Simulation summary

Ba2 Ge1 Ni1 (R3m) / PET-OMat-S (machine-learned potential) / cell volume V (hexagonal axes): 446.2 Å³ / number of atoms in the cell: 12
As1 O3 Ti1 (P-1) / r²SCAN+U+rVV10 / unit cell volume (Z = 2): 136.6 Å³ / volume per atom: 13.66 Å³